Simulation summary

At the DFT (PBEsol) level, FeMo4CoAl6 in Amm2 shows a unit-cell volume (Z = 2) of 338.3 Å³. According to r²SCAN+D3(BJ)-ATM, A15 Nb3Al has a unit-cell volume of 137.9 Å³, a number of formula units Z of 2 and a volume per atom of 17.24 Å³. At the r²SCAN+rVV10 level, TiTaZrAl5 in P4/mmm shows a unit-cell volume (Z = 1) of 133.2 Å³. At the r²SCAN+rVV10 level, MgGeTeO6 in P-31c shows a unit-cell volume of 192.4 Å³, a number of formula units Z of 2 and a volume per atom of 10.69 Å³. According to DFT (PBEsol), Sc5N4 in R-3m has a unit-cell volume (hexagonal axes, 27 atoms) of 341.3 Å³. According to r²SCAN+rVV10, Cs3KHgSe3 in P31c has a unit-cell volume (16 atoms) of 620.3 Å³. At the DFT (PBEsol) level, Tl2SrPbI6 in C2/m shows a unit-cell volume of 809.1 Å³ and a number of formula units Z of 2. According to DFT (PBEsol), PdPtNi2GeTi in P4mm has a unit-cell volume of 82.31 Å³ and a number of atoms in the cell of 6. At the r²SCAN+rVV10 level, MgSc2TaS6 in P-31m shows a unit-cell volume (Z = 1) of 197.9 Å³. According to HSE03, Zr2Zn2Sn in Cmmm has a unit-cell volume (10 atoms) of 189.8 Å³. At the r2SCAN meta-GGA level, SrLaAgIn in F-43m shows a unit-cell volume (16 atoms) of 487.1 Å³. At the r2SCAN meta-GGA level, AuScS2 in R-3m shows a unit-cell volume (hexagonal axes) of 273.0 Å³ and a number of formula units Z of 3. According to DFT (PBE), Mg2SSe in R-3m has a unit-cell volume (hexagonal axes) of 231.6 Å³, a number of formula units Z of 3 and a volume per atom of 19.30 Å³. At the GFN1-xTB (tight binding) level, HfSi5N8 in Pm shows a unit-cell volume (14 atoms) of 168.4 Å³. At the r2SCAN meta-GGA level, Mn2FeO4 in C2/c shows a unit-cell volume (Z = 4) of 306.6 Å³ and a volume per atom of 10.95 Å³. At the SevenNet-l3i5 (machine-learned potential) level, BaSrSnTiO6 in Pmm2 shows a unit-cell volume (Z = 1) of 136.3 Å³. At the r2SCAN meta-GGA level, Au2InSb in Pm shows a unit-cell volume of 88.32 Å³ and a number of formula units Z of 1. According to DFT-LDA, WIr5Al4 in P4/mmm has a unit-cell volume (Z = 1) of 133.7 Å³. At the r²SCAN+rVV10 level, Cs2NiFeO4 in I-4 shows a unit-cell volume of 282.1 Å³, a number of formula units Z of 2 and a volume per atom of 17.63 Å³. At the r2SCAN meta-GGA level, BaAg4Sb2 in P42/mnm shows a unit-cell volume of 340.0 Å³ and a number of formula units Z of 2. According to r²SCAN+rVV10, HfAs2Se2 in R-3m has a unit-cell volume (hexagonal axes) of 384.3 Å³, a number of formula units Z of 3 and a volume per atom of 25.62 Å³. According to PET-OMat-S (machine-learned potential), Sc2CrN3 in C2/m has a unit-cell volume (Z = 2) of 128.6 Å³ and a volume per atom of 10.72 Å³. At the DFT (PBEsol) level, rocksalt KH shows a unit-cell volume (Z = 4) of 176.0 Å³. At the r²SCAN+rVV10 level, Na2Li2MgB4 in P-3m1 shows a unit-cell volume (Z = 1) of 131.2 Å³. According to r2SCAN meta-GGA, RhCuAs in P4/nmm has a unit-cell volume (6 atoms) of 83.76 Å³. According to r²SCAN+rVV10, Li2HfAs2 in P-3m1 has a unit-cell volume (Z = 1) of 90.75 Å³. At the DFT (PBEsol) level, cubic perovskite CaSnO3 in Pm-3m shows a unit-cell volume of 65.12 Å³ and a number of atoms in the cell of 5. At the PET-OMat-S (machine-learned potential) level, ordered GaP0.25Sb0.75 in Cm shows a unit-cell volume (16 atoms) of 442.7 Å³. According to SevenNet-0 (machine-learned potential), Mg3Hf2ZrNi3 in Amm2 has a unit-cell volume (18 atoms) of 308.8 Å³. According to DFT (PBE), ZnCdSiGeO6 in R3 has a unit-cell volume (hexagonal axes) of 297.4 Å³, a number of formula units Z of 3 and a volume per atom of 9.914 Å³. According to DFT (PBEsol), Ca5Sm2Rh in C2/m has a unit-cell volume of 572.0 Å³, a number of formula units Z of 2 and a volume per atom of 35.75 Å³. At the HSE06 hybrid DFT level, Na3Ca2TaO6 in Fddd shows a unit-cell volume (Z = 8) of 1226 Å³ and a volume per atom of 12.77 Å³.